## ZrTaNb2 (Fm-3m)
LDA results
cell volume V (16 atoms): 286.3 Å³

## Ag2Au2Sn (P4/mbm)
r2SCAN results
conventional cell volume (Z = 2): 195.7 Å³

## CaCdO2 (R-3m)
r2SCAN results
volume of the unit cell (hexagonal axes, 12 atoms): 161.6 Å³
volume per atom: 13.46 Å³

## C54 TiSi2 (Fddd)
PBEsol results
unit cell volume: 331.1 Å³
number of atoms in the cell: 24

## Na2PdH4 (I4/mmm)
SevenNet-0 (machine-learned potential) results
unit cell volume (Z = 2): 188.4 Å³

## Ni2Si (dinickel silicide) (Fm-3m)
r2SCAN results
volume of the conventional unit cell (Z = 4): 145.8 Å³
volume per atom: 12.15 Å³

## FeCo2Rh (I4/mmm)
HSE06 results
remark: doubtful
unit cell volume: 102.4 Å³
number of atoms in the cell: 8

## Ca2LaS3 (P-3m1)
BLYP results
cell volume V (6 atoms): 152.2 Å³

## Li2CaYPd2SnSb (P-4m2)
r2SCAN+rVV10 results
unit-cell volume (8 atoms): 151.3 Å³

## La5NiGa2 (Pbam)
r2SCAN results
cell volume (16 atoms): 464.5 Å³

## Ba2CaSn3O9 (P-3m1)
rigid-ion Morse (force field) results
cell volume V (15 atoms): 205.3 Å³

## Mg2GdAg (I4/mmm)
vdW-DF2 results
volume of the unit cell (8 atoms): 188.7 Å³

## MgTe (R-3m)
LDA results
conventional cell volume (hexagonal axes, 12 atoms): 371.3 Å³
volume per atom: 30.94 Å³

## Ba3STe2 (P-3m1)
PET-OMat-S (machine-learned potential) results
volume of the unit cell: 243.6 Å³
number of formula units Z: 1

## RuAl7 (Pmmm)
HSE12s results
conventional cell volume (Z = 1): 121.6 Å³
volume per atom: 15.20 Å³

## CoRhAs2 (Pmn21)
mBEEF results
unit-cell volume (Z = 2): 112.0 Å³